According to r2SCAN+D4, Br1 La1 Te1 (P4/nmm, no. 129) has a first-step mass loss due to Br release of 23.1 %.

According to r2SCAN+rVV10, Br6 Sn1 Sr5 (C2/m, no. 12) has a first-step mass loss due to Br release of 46.3 %.